Simulation summary

[r2SCAN] BaZn (Pm-3m), (221) surface (remark: perhaps lowered by a distortion): E_surf = 0.5 J/m^2
[r2SCAN+U] MgMnV4O12 (No. 5): ΔEf = -2.4 eV per atom
[HSE06] wurtzite GaN (P63mc), In on Ga's site next to interstitial F (remark: In_Ga–F_i(+1) is lower with its parts further apart; In_Ga–F_i can rearrange into a lower defect; the host may rearrange around In_Ga–F_i(+1)): metastable (+/0) donor level above the valence band = 0.56 eV, metastable (+/0) donor level below the conduction band = 2.64 eV
[r2SCAN] EuGe(BO3)2 (No. 148): mean Bader basin volume V_Bader of Eu = 18.1 Å^3, mean Bader basin volume V_Bader of Ge = 5.9 Å^3, mean Bader basin volume V_Bader of B = 1.6 Å^3, mean Bader basin volume V_Bader of O = 13.5 Å^3
[r2SCAN] Ca2TiO4 (No. 227), (100) facet: E_surf = 0.9 J/m^2
[r2SCAN] TaAu5 (No. 12): 400–700 nm absorption cross section per volume of a sphere in water in the small-particle limit = 17 μm²/μm³, 700–1350 nm absorption cross section per volume of a sphere in water in the small-particle limit = 4.5 μm²/μm³
[HSE06] Y2GaAl4Si (No. 38), (001) in-plane biaxial strain of -1.5% (remark: doubtful): E_strain = 1.460 meV atom⁻¹
[r2SCAN+rVV10] Na2Sr3Cl8 (C2/m): ΔEf = -2.6 eV per atom
[r2SCAN] Pd2Ag5Ga (Pbam): principal EFG component Vzz at the Pd site = 4.16 ×10²¹ V/m², Pd quadrupolar asymmetry parameter ηQ = 0.58, magnitude of the Pd quadrupole coupling constant = 66.4 MHz, highest pure quadrupole resonance frequency of palladium = 18.8 MHz, principal EFG component Vzz at the Ga site = 7.91 ×10²¹ V/m², Ga quadrupolar asymmetry parameter ηQ = 0.52
[r2SCAN] NiBe3 (No. 221), (111) facet, non-spin-polarized: E_surf = 2.1 J/m^2
[r2SCAN+rVV10 with HSE06 band edges] Cu2CdGeTe2Se2 (No. 42), H at an interstitial site: (+/0) donor level above the valence band = 0.59 eV, (+/0) donor level below the conduction band = 0.02 eV
[AMSET without the carriers' screening of phonons (r2SCAN's bands fitted to HSE06's, with spin-orbit coupling)] Li5SrMgBi2Sb (No. 160), temperature: 600, bands: hse06, carriers: holes, doping: 19: p-type Seebeck coefficient S (10¹⁹ cm⁻³, 600 K, AMSET) = 289 μV/K, AMSET power factor S²σ at optimal hole doping at 600 K = 12.0 μW/(cm K²), maximum p-type power factor along the best axis at 600 K from AMSET = 12.5 μW/(cm K²), thermoelectric power factor (PF) anisotropy ratio, best/worst axis, with hole doping optimized for the best axis (AMSET, T = 600 K) = 1.1, ZT_max (p-type, T = 600 K, κph assumed) = 0.45
[r2SCAN] Pd12Cu3Sn (No. 123): calculated band gap Eg = 0.0 eV
[WC] Co3PtNi2 (No. 156): magnetization M = 1.1 μB per atom
[r2SCAN] La2TiPd3Sn4 (No. 115): magnetization M = 0.0 μB per atom
[r2SCAN] Ti4TaN4 (No. 87): spectral extent of optical hyperbolicity = 0.00 eV, avg. Im ε_inter for λ from 800 to 2500 nm = 45
[r2SCAN+D3(BJ)] chalcopyrite MgSiAs2 (I-42d), -3% biaxial strain in the (001) plane: cell volume per atom = 23 Å^3/atom
[r2SCAN] Hf3NiAl3Ge2 (No. 189): DOS(EF) (with SOC) = 0.43 per eV per atom
[r2SCAN + spin-orbit coupling] argyrodite Cu7PS6 (No. 198): valence-band spin splitting Δv = 0.00 meV, conduction-electron spin splitting = 0.00 meV
[r2SCAN with HSE06's opening] amorphous SiO2/largely crystalline HfO2 with an oxide layer of 75% Sr and 25% Ba (remark: a learned potential made the glass): calculated slab bandgap = 4.623 eV
[HSE06] HfI4 (No. 15), Te atom occupying an I lattice site, 8f site at (0.17, 0.12, 0.37): (+/0) donor level above the valence band = 0.89 eV, (+/0) donor level below the conduction band = 1.98 eV, (0/-) acceptor level above the valence band = 1.28 eV, (0/-) acceptor level below the conduction band = 1.59 eV
[LDA] LaLuY2O6 (Pm): mixing energy relative to LaYO3 and LuYO3 in the P2/m structure = 2.209 meV atom⁻¹
[r2SCAN+rVV10] K2TiSeS2 (No. 63): shortest Ti–Se distance = 2.34 Å, shortest Ti–S distance = 2.39 Å, shortest K–S distance = 3.17 Å
[r2SCAN+rVV10] NaSr2AcS4 (P2/m): effective electron mass m*e (∥ [101]) = 0.35 m_0, electron mass parallel to the b-axis = 0.35 m_0, effective electron mass m*e (∥ [10−1]) = 2.9 m_0